First-principles data

LiTlOs2O8 in No. 12; HSE06; theoretical minimum direct band gap 1.11 eV
Tl2HgSnSe4 in No. 121, electrons; HSE06 + spin-orbit coupling; Seebeck coefficient S at T = 300 K and doping concentration 1e+18 cm⁻³ -426 μV/K; Seebeck coefficient S at T = 300 K and doping concentration 1e+19 cm⁻³ -234 μV/K; Seebeck coefficient S at T = 300 K and doping concentration 1e+20 cm⁻³ -99 μV/K; Seebeck coefficient S at T = 300 K and doping concentration 1e+21 cm⁻³ -32 μV/K